r²SCAN+rVV10 run on ordered HgTe0.5S0.5 (#115) finished: formation energy = -0.15 eV per atom
DFT-r2SCAN run on Zr4HgC2Bi (#187) finished: formation energy = -0.77 eV per atom
rev-vdW-DF2 run on TlSe-type thallium monosulfide finished: formation energy = -0.25 eV per atom [measured: formation enthalpy = -52.72 kJ/mol (298 K)]
DFT-r2SCAN run on Ca2Pt3In (#166) finished: formation energy = -0.95 eV per atom
DFT (LDA) run on U2SbAsSe2 (#115), m/n superlattice, m = 1, n = 1 (remark: doubtful: it includes the strain energy of another functional's geometry) finished: formation energy = -0.78 eV per atom
r²SCAN+rVV10 run on Zn3ZrS5 (#31), treated as non-magnetic finished: formation energy = -1.22 eV per atom
DFT-HSE06 run on andradite (Ca3Fe2Si3O12) finished: formation energy = -2.79 eV per atom [measured: formation enthalpy = -5758.9 kJ/mol, or -2.9843 eV/atom (andradite, 298 K)]
DFT-r2SCAN run on Ca2AgZn4Ge3 (#115) finished: formation energy = -0.37 eV per atom
DFT (LDA) run on Cs2K2Mg4SbP3 (#107) finished: formation energy = -0.66 eV per atom
DFT-r2SCAN run on CaGe2O5 (#2) finished: formation energy = -2.28 eV per atom
optB86b-vdW run on Rb3Ta2AsS11 (#9) finished: formation energy = -0.92 eV per atom
DFT-r2SCAN run on Mo3GaC2 (#187) finished: formation energy = -0.09 eV per atom